Computed values

HfZr3C3N (R3m)
functional: r2SCAN meta-GGA
absorptive part of the interband relative permittivity at 3 eV: 10
absorptive part of the interband relative permittivity at 5 eV: 9.6

MoNiPt2 (I4/mmm)
functional: r2SCAN meta-GGA
absorptive part of the interband relative permittivity at 0.5 eV: 56
absorptive part of the interband relative permittivity at 0.75 eV: 49
absorptive part of the interband relative permittivity at 1 eV: 42
absorptive part of the interband relative permittivity at 1.25 eV: 38
absorptive part of the interband relative permittivity at 1.5 eV: 36
absorptive part of the interband relative permittivity at 2 eV: 36

Ba2Ca3Zn2 (Cmmm)
functional: r2SCAN meta-GGA
absorptive part of the interband relative permittivity at 3 eV: 4.8
absorptive part of the interband relative permittivity at 5 eV: 2.9

Ca2Zn3Al5 (Ibam)
functional: r2SCAN meta-GGA
absorptive part of the interband relative permittivity at 0.5 eV: 22
absorptive part of the interband relative permittivity at 0.75 eV: 26
absorptive part of the interband relative permittivity at 1 eV: 21
absorptive part of the interband relative permittivity at 1.25 eV: 16
absorptive part of the interband relative permittivity at 1.5 eV: 25
absorptive part of the interband relative permittivity at 2 eV: 25

Y6AuTe3Se2 (C2/m)
functional: r²SCAN+rVV10
absorptive part of the interband relative permittivity at 0.5 eV: 30
absorptive part of the interband relative permittivity at 0.75 eV: 28
absorptive part of the interband relative permittivity at 1 eV: 23
absorptive part of the interband relative permittivity at 1.25 eV: 17
absorptive part of the interband relative permittivity at 1.5 eV: 12
absorptive part of the interband relative permittivity at 2 eV: 7.8

ordered Mg0.25Zn0.75 (Pmmn)
functional: r2SCAN meta-GGA
absorptive part of the interband relative permittivity at 3 eV: 11
absorptive part of the interband relative permittivity at 5 eV: 1.9

In3Ga (Pmmn)
functional: r2SCAN meta-GGA
absorptive part of the interband relative permittivity at 3 eV: 6.5
absorptive part of the interband relative permittivity at 5 eV: 1.4

BaPd2Au (R-3m)
functional: r2SCAN meta-GGA
absorptive part of the interband relative permittivity at 3 eV: 7.4
absorptive part of the interband relative permittivity at 5 eV: 4.3

Ag3Zn3In (P6_3/m)
functional: r2SCAN meta-GGA
absorptive part of the interband relative permittivity at 3 eV: 12
absorptive part of the interband relative permittivity at 5 eV: 2.6

LaPd6Si6 (Ibam)
functional: r2SCAN meta-GGA
absorptive part of the interband relative permittivity at 0.5 eV: 39
absorptive part of the interband relative permittivity at 0.75 eV: 39
absorptive part of the interband relative permittivity at 1 eV: 34
absorptive part of the interband relative permittivity at 1.25 eV: 29
absorptive part of the interband relative permittivity at 1.5 eV: 25
absorptive part of the interband relative permittivity at 2 eV: 19

Ca2ZnSn (Amm2)
functional: r2SCAN meta-GGA
absorptive part of the interband relative permittivity at 0.5 eV: 23
absorptive part of the interband relative permittivity at 0.75 eV: 13
absorptive part of the interband relative permittivity at 1 eV: 9.1
absorptive part of the interband relative permittivity at 1.25 eV: 24
absorptive part of the interband relative permittivity at 1.5 eV: 27
absorptive part of the interband relative permittivity at 2 eV: 9.8

LaPd5Sn (P4/mmm)
functional: r2SCAN meta-GGA
absorptive part of the interband relative permittivity at 0.5 eV: 9.8
absorptive part of the interband relative permittivity at 0.75 eV: 11
absorptive part of the interband relative permittivity at 1 eV: 23
absorptive part of the interband relative permittivity at 1.25 eV: 26
absorptive part of the interband relative permittivity at 1.5 eV: 24
absorptive part of the interband relative permittivity at 2 eV: 22

Pd2RhSn (I-4m2)
functional: r2SCAN meta-GGA
absorptive part of the interband relative permittivity at 0.5 eV: 52
absorptive part of the interband relative permittivity at 0.75 eV: 39
absorptive part of the interband relative permittivity at 1 eV: 27
absorptive part of the interband relative permittivity at 1.25 eV: 27
absorptive part of the interband relative permittivity at 1.5 eV: 23
absorptive part of the interband relative permittivity at 2 eV: 20

Ba3Pd3Ge (Cmcm)
functional: r2SCAN meta-GGA
absorptive part of the interband relative permittivity at 3 eV: 8.5
absorptive part of the interband relative permittivity at 5 eV: 4.6

Y2Ni4GaSi3 (P-4m2)
functional: r2SCAN meta-GGA
absorptive part of the interband relative permittivity at 3 eV: 8.9
absorptive part of the interband relative permittivity at 5 eV: 8.0

LuAgSn (P-62m)
functional: r2SCAN meta-GGA
absorptive part of the interband relative permittivity at 3 eV: 19
absorptive part of the interband relative permittivity at 5 eV: 6.7

Y3Pt2Si3 (Cmcm)
functional: r2SCAN meta-GGA
absorptive part of the interband relative permittivity at 3 eV: 12
absorptive part of the interband relative permittivity at 5 eV: 9.3

Mg12RhCu6 (Im-3)
functional: r2SCAN meta-GGA
absorptive part of the interband relative permittivity at 0.5 eV: 56
absorptive part of the interband relative permittivity at 0.75 eV: 61
absorptive part of the interband relative permittivity at 1 eV: 63
absorptive part of the interband relative permittivity at 1.25 eV: 66
absorptive part of the interband relative permittivity at 1.5 eV: 31
absorptive part of the interband relative permittivity at 2 eV: 15

Ti3Si (P6_3/mmc)
functional: r2SCAN meta-GGA
absorptive part of the interband relative permittivity at 3 eV: 12
absorptive part of the interband relative permittivity at 5 eV: 9.1

La3Au4In4 (Immm)
functional: r2SCAN meta-GGA
absorptive part of the interband relative permittivity at 0.5 eV: 60
absorptive part of the interband relative permittivity at 0.75 eV: 40
absorptive part of the interband relative permittivity at 1 eV: 37
absorptive part of the interband relative permittivity at 1.25 eV: 28
absorptive part of the interband relative permittivity at 1.5 eV: 21
absorptive part of the interband relative permittivity at 2 eV: 22

MgAg2Au9 (P4/mmm)
functional: r2SCAN meta-GGA
absorptive part of the interband relative permittivity at 0.5 eV: 88
absorptive part of the interband relative permittivity at 0.75 eV: 27
absorptive part of the interband relative permittivity at 1 eV: 11
absorptive part of the interband relative permittivity at 1.25 eV: 6.9
absorptive part of the interband relative permittivity at 1.5 eV: 4.6
absorptive part of the interband relative permittivity at 2 eV: 2.5

InTe3 (Cmcm)
functional: r²SCAN+rVV10
absorptive part of the interband relative permittivity at 0.5 eV: 70
absorptive part of the interband relative permittivity at 0.75 eV: 27
absorptive part of the interband relative permittivity at 1 eV: 20
absorptive part of the interband relative permittivity at 1.25 eV: 21
absorptive part of the interband relative permittivity at 1.5 eV: 23
absorptive part of the interband relative permittivity at 2 eV: 21

Mn3Fe (Pmmm)
functional: r2SCAN meta-GGA
absorptive part of the interband relative permittivity at 0.5 eV: 34
absorptive part of the interband relative permittivity at 0.75 eV: 32
absorptive part of the interband relative permittivity at 1 eV: 30
absorptive part of the interband relative permittivity at 1.25 eV: 26
absorptive part of the interband relative permittivity at 1.5 eV: 27
absorptive part of the interband relative permittivity at 2 eV: 22

HfZr2InB (P4/mmm)
functional: r2SCAN meta-GGA
absorptive part of the interband relative permittivity at 0.5 eV: 0.27
absorptive part of the interband relative permittivity at 0.75 eV: 1.1
absorptive part of the interband relative permittivity at 1 eV: 3.9
absorptive part of the interband relative permittivity at 1.25 eV: 9.6
absorptive part of the interband relative permittivity at 1.5 eV: 14
absorptive part of the interband relative permittivity at 2 eV: 18

Y4RhAl (F-43m)
functional: r2SCAN meta-GGA
absorptive part of the interband relative permittivity at 0.5 eV: 88
absorptive part of the interband relative permittivity at 0.75 eV: 46
absorptive part of the interband relative permittivity at 1 eV: 40
absorptive part of the interband relative permittivity at 1.25 eV: 33
absorptive part of the interband relative permittivity at 1.5 eV: 21
absorptive part of the interband relative permittivity at 2 eV: 17

Ni8Sn2Sb (Immm)
functional: r2SCAN meta-GGA
absorptive part of the interband relative permittivity at 3 eV: 9.0
absorptive part of the interband relative permittivity at 5 eV: 9.2

Ca4BiAs2 (I-42d)
functional: r²SCAN+rVV10
absorptive part of the interband relative permittivity at 3 eV: 11
absorptive part of the interband relative permittivity at 5 eV: 10

RbSrSnSe3 (Cmcm)
functional: r²SCAN+rVV10
absorptive part of the interband relative permittivity at 3 eV: 1.2
absorptive part of the interband relative permittivity at 5 eV: 7.8

ordered Zr0.5Ti0.5C (R-3m)
functional: r2SCAN meta-GGA
absorptive part of the interband relative permittivity at 0.5 eV: 33
absorptive part of the interband relative permittivity at 0.75 eV: 33
absorptive part of the interband relative permittivity at 1 eV: 26
absorptive part of the interband relative permittivity at 1.25 eV: 21
absorptive part of the interband relative permittivity at 1.5 eV: 18
absorptive part of the interband relative permittivity at 2 eV: 16

Zr4GaC2As (P-6m2)
functional: r2SCAN meta-GGA
absorptive part of the interband relative permittivity at 3 eV: 13
absorptive part of the interband relative permittivity at 5 eV: 8.7

Sr2PtBr (P2_1/m)
functional: r²SCAN+rVV10
absorptive part of the interband relative permittivity at 0.5 eV: 19
absorptive part of the interband relative permittivity at 0.75 eV: 13
absorptive part of the interband relative permittivity at 1 eV: 9.0
absorptive part of the interband relative permittivity at 1.25 eV: 3.7
absorptive part of the interband relative permittivity at 1.5 eV: 3.3
absorptive part of the interband relative permittivity at 2 eV: 6.6

Sc3RuIn3Ge2 (P-62m)
functional: r2SCAN meta-GGA
absorptive part of the interband relative permittivity at 0.5 eV: 8.4
absorptive part of the interband relative permittivity at 0.75 eV: 15
absorptive part of the interband relative permittivity at 1 eV: 26
absorptive part of the interband relative permittivity at 1.25 eV: 20
absorptive part of the interband relative permittivity at 1.5 eV: 19
absorptive part of the interband relative permittivity at 2 eV: 19